DFT results

DFT (r2SCAN) predicts that the F_i defect in Ag2Pt3 (R-3m, no. 166) has a binding energy (BE) of one additional F atom of -0.61 eV, a relaxation volume of one F interstitial of 16.3 Å^3 and a Δμ_tot of the cell upon incorporation of a single F atom of 0.00 Bohr magnetons. PET-OMat-S (machine-learned potential) predicts that AlZnSr4 (P4/mmm, no. 123) has a minimum optical phonon frequency ω_min at the Γ point (imaginary modes negative) of 36.24 cm^-1. r2SCAN+rVV10 with HSE06 band edges gives the Co_Mg defect in MgBa2As2 (Cmc21, no. 36) (in the growth that favours it most) a defect formation energy at the valence band maximum (q = +3) of 1.85 eV, a defect formation energy at the valence band maximum (q = +2) of 1.40 eV, a defect formation energy at the valence band maximum (q = +1) of 1.16 eV, a defect formation energy at the valence band maximum (q = 0) of 1.23 eV, a defect formation energy at the valence band maximum (q = -1) of 2.15 eV and a defect formation energy at the valence band maximum (q = -2) of 4.23 eV. hybrid DFT (HSE06) predicts that Ba2SrPbSe4 (P2/m) (+2.25% biaxial strain in the (001) plane) has a calculated direct band gap of 2.885 eV.